DFT results

Formula & Symmetry & Theory & Conventional cell volume (14 atoms) [Å³] \\
\hline
Cu2Sn2Te3 & P21/c & PBEsol & 339.7 \\